{"compound": "Lu4Nb2O11 (lutetium niobium oxide)", "space_group": "P2, #3", "method": "DFT-PBE", "unit cell volume (17 atoms) [Å³]": 220.8}
{"compound": "SrCaBi2O6", "space_group": "R3", "method": "PBEsol+D3", "volume of the conventional unit cell (hexagonal axes) [Å³]": 468.2, "number of formula units Z": 3}
{"compound": "CrRu2Si (chromium ruthenium silicide)", "space_group": "R-3m, #166", "method": "DFT-PBEsol", "volume of the conventional unit cell (hexagonal axes, 12 atoms) [Å³]": 150.3}
{"compound": "rock-salt SrO", "space_group": "Fm-3m, #225", "method": "rigid-ion Morse (force field)", "cell volume V [Å³]": 136.2, "number of atoms in the cell": 8}
{"compound": "InGa3NP2As", "space_group": "Pmm2", "method": "MACE-MPA-0 (machine-learned potential)", "cell volume [Å³]": 160.5, "number of atoms in the cell": 8}
{"compound": "CaFeSi (calcium iron silicide)", "space_group": "P4/nmm, #129", "method": "DFT-r2SCAN", "unit cell volume [Å³]": 115.3, "number of atoms in the cell": 6}
{"compound": "intermetallic ScNiSn", "space_group": "F-43m, #216", "method": "DFT (LDA)", "unit cell volume (Z = 4) [Å³]": 218.7}
{"compound": "body-centered tetragonal ZnO", "method": "DFT-r2SCAN", "cell volume (Z = 4) [Å³]": 99.12}
{"compound": "MgHfPb2O6", "space_group": "F-43m", "method": "DFT-HSE06", "cell volume [Å³]": 561.0, "number of formula units Z": 4}
{"compound": "AgCuS (silver copper sulfide)", "space_group": "Cmcm, #63", "method": "SevenNet-l3i5 (machine-learned potential)", "unit cell volume [Å³]": 232.7, "number of formula units Z": 4}
{"compound": "CrTa17N9 (chromium tantalum nitride)", "space_group": "Cm, #8", "method": "DFT-r2SCAN", "conventional cell volume (54 atoms) [Å³]": 714.4}
{"compound": "SmLuO3 (samarium lutetium oxide)", "space_group": "Pnma, #62", "method": "r²SCAN+rVV10", "unit cell volume (20 atoms) [Å³]": 277.8}
{"compound": "Li4CuNI2", "space_group": "Immm", "method": "PET-MAD-S 1.6 (machine-learned potential)", "cell volume (16 atoms) [Å³]": 319.4}
{"compound": "ZrW2HfC4", "space_group": "C2/m", "method": "BLYP", "unit cell volume [Å³]": 191.0, "number of formula units Z": 2}
{"compound": "Sr3Ga2SnSi (strontium gallium tin silicide)", "space_group": "Imm2, #44", "method": "PET-OMAD-S (machine-learned potential)", "unit cell volume [Å³]": 392.5, "number of atoms in the cell": 14, "volume per atom [Å³]": 28.04}
{"compound": "AlB2-type ZrB2", "method": "vdW-DF-cx", "cell volume (3 atoms) [Å³]": 30.58, "volume per atom [Å³]": 10.19}
{"compound": "InAl3N4", "space_group": "P3m1", "method": "PET-MAD-S 1.6 (machine-learned potential)", "volume of the conventional unit cell [Å³]": 93.19, "number of formula units Z": 1}
{"compound": "AgSbSn2", "space_group": "P4/mmm", "method": "DFT-HSE06", "unit cell volume [Å³]": 98.95, "number of atoms in the cell": 4}
{"compound": "MgB2C2", "space_group": "Pmma, #51", "method": "DFT-r2SCAN", "unit cell volume [Å³]": 93.60, "number of atoms in the cell": 10}
{"compound": "TlH3F4", "space_group": "R-3c", "method": "DFT-r2SCAN", "unit cell volume (hexagonal axes, 48 atoms) [Å³]": 622.1}
{"compound": "intermetallic La5In4Ga", "space_group": "P4/mmm, #123", "method": "DFT-r2SCAN", "unit cell volume [Å³]": 301.2, "number of formula units Z": 1}
{"compound": "In2PAs", "space_group": "P-4m2, #115", "method": "DFT-PBEsol", "conventional cell volume [Å³]": 106.5, "number of formula units Z": 1}
{"compound": "K3VSe4 (potassium vanadium selenide)", "space_group": "I-43m, #217", "method": "TM", "conventional cell volume (Z = 2) [Å³]": 479.3}
{"compound": "ZrW31", "space_group": "Fm-3m", "method": "DFT-r2SCAN", "cell volume [Å³]": 2053, "number of atoms in the cell": 128}
{"compound": "PdLaAsO", "space_group": "P4/nmm, #129", "method": "DFT-PBE", "unit cell volume [Å³]": 151.6, "number of atoms in the cell": 8}
{"compound": "intermetallic Sc2GaAl", "space_group": "Fm-3m, #225", "method": "DFT-r2SCAN", "volume of the unit cell (16 atoms) [Å³]": 302.4}
{"compound": "Cd2HgTe3", "space_group": "C222", "method": "Stillinger-Weber (force field)", "unit cell volume (24 atoms) [Å³]": 813.3}
{"compound": "NaV3O7 (sodium vanadium oxide)", "space_group": "P1, #1", "method": "r²SCANh", "cell volume V (Z = 1) [Å³]": 137.9}
{"compound": "Gd4Co7Ge6 (gadolinium cobalt germanide)", "space_group": "Im-3m, #229", "method": "PBE+U", "cell volume (34 atoms) [Å³]": 551.8, "volume per atom [Å³]": 16.23}
{"compound": "RbAgS (rubidium silver sulfide)", "space_group": "Cmcm, #63", "method": "DFT-r2SCAN", "volume of the unit cell (12 atoms) [Å³]": 355.6}
{"compound": "Hg2Sn2BiAs3 (mercury tin bismuth arsenide)", "space_group": "C2, #5", "method": "DFT-r2SCAN", "unit-cell volume (Z = 2) [Å³]": 488.1, "volume per atom [Å³]": 30.51}
{"compound": "TlI-type AgCl", "space_group": "Cmcm, #63", "method": "DFT-r2SCAN", "conventional cell volume [Å³]": 163.2, "number of formula units Z": 4}